Simulation summary

BiGa3(BO3)4 in R32, No. 155, 300 K / r²SCAN / κph: 6.0 W m⁻¹ K⁻¹ / κ_lat without phonon-isotope scattering: 6.0 W m⁻¹ K⁻¹ / lattice thermal conductivity κL for 100 nm grains: 4.5 W m⁻¹ K⁻¹ / thermal diffusivity α (lattice only): 2.2 mm²/s / isochoric heat capacity per unit volume: 2.68 MJ/(m³ K) / anharmonic phonon linewidth as a percentage of phonon frequency (weighted by heat capacity): 1.6
LiAuF4 (lithium tetrafluoroaurate) in C2/c, No. 15, V_Li / r2SCAN with HSE06 band edges (remark: further charges may be stable) / zero-phonon line for electron capture in charge state 0: 2.67 eV / Franck-Condon shift dFC for capture of an electron by a center of charge 0: 0.78 eV / average phonon energy for electron capture in charge state 0: 61 meV / Huang–Rhys factor S (lower bound, electron capture, q = 0): 12.8 / classical barrier height Eb for radiationless electron capture at defect charge 0: 1.14 eV / emission peak energy for radiative electron capture in charge state 0: 1.89 eV